[r2SCAN+rVV10] MgGe2HfO5 (space group No. 156): unit-cell volume = 135.0 Å³, number of atoms in the cell = 9